Computed values

r2SCAN, from the optical spectrum predicts that InCu₂Ca (space group Fm3̄m) has a plasma energy of the free electrons of 6.46 eV.
r2SCAN, from the optical spectrum gives Nb₃Ta₃SrBa₄CsO₁₈ (space group Pmm2) a plasma energy of the free electrons of 4.02 eV.
r2SCAN, from the optical spectrum gives Ti2Ni2Sn (space group P42/mnm) a plasma energy of the free electrons of 1.95 eV.
r2SCAN, from the optical spectrum gives Tc₂MoTi (space group Fm3̄m) a plasma energy of the free electrons of 4.18 eV.